Cr1 F6 Fe1 In1 in C2 by r²SCAN+U → mean Bader charge (Fe) 1.60 e, mean Bader charge (In) 1.00 e, mean Bader charge (Cr) 2.04 e, mean Bader charge (F) -0.77 e
Ga4 Sn2 Sr1 in C2/c by DFT-r2SCAN → mean Bader charge (Sr) 1.33 e, mean Bader charge (Ga) -0.25 e, mean Bader charge (Sn) -0.16 e
SnWO4 in P21/c by DFT-r2SCAN → mean Bader charge (Sn) 1.58 e, mean Bader charge (W) 3.06 e, mean Bader charge (O) -1.16 e
Cu1 Mg1 Sb1 Se3 in P2$_1$/m by DFT-r2SCAN → mean Bader charge (Cu) 0.32 e, mean Bader charge (Mg) 1.66 e, mean Bader charge (Sb) 1.01 e, mean Bader charge (Se) -1.00 e
Pb2(BO3)F in P63/m by DFT-r2SCAN → mean Bader charge (Pb) 1.44 e, mean Bader charge (B) 2.41 e, mean Bader charge (O) -1.48 e, mean Bader charge (F) -0.83 e
KLaMnTe3 in Cmcm by r²SCAN+rVV10 → mean Bader charge (K) 0.82 e, mean Bader charge (La) 1.74 e, mean Bader charge (Mn) 0.87 e, mean Bader charge (Te) -1.14 e
Ge1 Ti2 Zr1 in Cmcm by DFT-r2SCAN → mean Bader charge (Zr) 0.88 e, mean Bader charge (Ti) 0.61 e, mean Bader charge (Ge) -2.11 e
Ca2 Cu2 Mg1 in C2/c by DFT-r2SCAN → mean Bader charge (Ca) 1.30 e, mean Bader charge (Mg) 0.82 e, mean Bader charge (Cu) -1.71 e
Ba4 Bi3 Mg1 O12 in Im$\bar{3}$m by DFT-r2SCAN → mean Bader charge (Ba) 1.60 e, mean Bader charge (Bi) 2.47 e, mean Bader charge (Mg) 1.77 e, mean Bader charge (O) -1.30 e
Ag1 Mg3 Ni2 in P4/mmm by DFT-r2SCAN → mean Bader charge (Mg) 1.55 e, mean Bader charge (Ni) -1.73 e, mean Bader charge (Ag) -1.20 e
columbite FeNb$_2$O$_6$ by r²SCAN+U → mean Bader charge (Fe) 1.57 e, mean Bader charge (Nb) 2.84 e, mean Bader charge (O) -1.21 e
Cu3 Ga4 Sc2 in Cmce by DFT-r2SCAN → mean Bader charge (Sc) 1.52 e, mean Bader charge (Cu) -0.52 e, mean Bader charge (Ga) -0.37 e
Ca1 O6 Sc4 in Cmcm by DFT-r2SCAN → mean Bader charge (Ca) 1.56 e, mean Bader charge (Sc) 1.84 e, mean Bader charge (O) -1.49 e
Ag1 Cu2 Pt1 Sc4 in R$\bar{3}$m by DFT-r2SCAN → mean Bader charge (Sc) 1.56 e, mean Bader charge (Pt) -2.40 e, mean Bader charge (Cu) -1.17 e, mean Bader charge (Ag) -1.51 e
Co2CuGa3 in P4/mmm by DFT-r2SCAN → mean Bader charge (Co) -0.32 e, mean Bader charge (Cu) -0.18 e, mean Bader charge (Ga) 0.28 e
MgRhPdAl in F-43m by DFT-r2SCAN → mean Bader charge (Mg) 1.61 e, mean Bader charge (Rh) -1.81 e, mean Bader charge (Pd) -1.54 e, mean Bader charge (Al) 1.74 e
Cl4 Fr1 in P2$_1$/c by r²SCAN+rVV10 → mean Bader charge (Fr) 0.90 e, mean Bader charge (Cl) -0.22 e
Ca3 P2 S8 in P$\bar{3}$m1 by DFT-r2SCAN → mean Bader charge (Ca) 1.61 e, mean Bader charge (P) 1.88 e, mean Bader charge (S) -1.07 e
Ba2 In2 O6 Sr1 in I4/mmm by DFT-r2SCAN → mean Bader charge (Ba) 1.54 e, mean Bader charge (Sr) 1.61 e, mean Bader charge (In) 1.83 e, mean Bader charge (O) -1.39 e
Ca1 Pt1 Sn3 in I4mm by DFT-r2SCAN → mean Bader charge (Ca) 1.46 e, mean Bader charge (Pt) -1.43 e, mean Bader charge (Sn) -0.01 e
Co1 O8 P2 Sb1 in P$\bar{1}$ by r²SCAN+U → mean Bader charge (Co) 1.49 e, mean Bader charge (Sb) 2.65 e, mean Bader charge (P) 3.87 e, mean Bader charge (O) -1.49 e
Cu3 Ge1 Zn1 in P$\bar{1}$ by DFT-r2SCAN → mean Bader charge (Cu) -0.05 e, mean Bader charge (Zn) 0.26 e, mean Bader charge (Ge) -0.10 e
In1 Nb1 S2 in P6$_3$/mmc by DFT-r2SCAN → mean Bader charge (In) 0.51 e, mean Bader charge (Nb) 1.58 e, mean Bader charge (S) -1.04 e
Tl6TaVS8 in P-43m by r²SCAN+rVV10 → mean Bader charge (Tl) 0.62 e, mean Bader charge (Ta) 2.03 e, mean Bader charge (V) 1.60 e, mean Bader charge (S) -0.92 e